Calculated properties

TlIrF6 (R-3) / r²SCAN / magnetic moment per atom: 0.25 μB/atom